TaW₆Co in P4/mmm by BLYP (remark: another spin order may be lower) -> total magnetic moment per formula unit 1.57 μB
K₄Lu₃SbSe₈ in R-3m by r2SCAN+rVV10 -> net moment 0.00 μB/formula unit
ScBe₂P₂ in P-3m1 by DFT-PBE -> magnetic moment per formula unit 0.00 μB
WCo₈ in I4/mmm by GAM -> magnetic moment 10.69 μB per formula unit
SnGeSi₂H₄ in Pm by DFT-r2SCAN -> net moment 0.00 μB/formula unit
NpSbSe in P4/nmm by PBEsol+SOC (remark: another spin order may be lower) -> net moment per formula unit 3.37 μB
Li4Mg2CS2 in P-3m1 by r2SCAN+rVV10 -> net magnetic moment 0.00 μB per formula unit
MgMn2Pt4Sn in Cmmm by DFT-PBE -> net moment per formula unit 0.00 μB
Mn₅Ga₃Ge₂ in Cmcm by DFT-r2SCAN (remark: the magnetic order is undecided) -> total magnetic moment 0.00 μB/formula unit
BaNb₂Co₂As₄ in P2₁/m by DFT-r2SCAN (remark: the magnetic order is undecided) -> magnetic moment 0.00 μB/formula unit
Hf4Nb2Pt6In4SnSb in C2 by DFT-r2SCAN -> total magnetic moment 0.00 μB/formula unit
W₂Ni₃Si in Amm2 by DFT-r2SCAN -> net moment 0.49 μB/formula unit
TiW₂CuCo₈ in P3m1 by DFT-r2SCAN (remark: another spin order may be lower) -> net moment per formula unit 13.34 μB
Fe₃Al₁₃ in R3c by DFT-r2SCAN -> net magnetic moment 0.00 μB/formula unit
MoBiF₆ in R-3 by MGGAC -> net magnetic moment 3.00 μB/formula unit
Li₉Fe₂Pd₉ in P4mm by DFT-r2SCAN (remark: the magnetic order is undecided) -> total magnetic moment 6.71 μB/formula unit
NbNS in Pmmn by r2SCAN+D3 -> net moment per formula unit 0.00 μB
Ba₃MoB₂O₉ in P1 by DFT-r2SCAN -> net moment 0.00 μB/formula unit
Y₂SiP in Cmcm by optB86b-vdW -> magnetic moment per formula unit 0.00 μB
UCr₂Al₂₀ in Fd-3m by DFT-r2SCAN -> total magnetic moment per formula unit 5.65 μB
Fe₇Al₈ in C222₁ by DFT-r2SCAN -> net moment 16.01 μB/formula unit
Li3As4O12 in C2/m by r2SCAN+rVV10 (remark: the magnetic order is undecided) -> net moment per formula unit 1.00 μB
V₃Te₄Se₂ in P3m1 by r2SCAN+rVV10 -> magnetic moment 0.00 μB per formula unit
3R-molybdenum ditelluride by r2SCAN+rVV10 -> total magnetization per formula unit 0.00 Bohr magnetons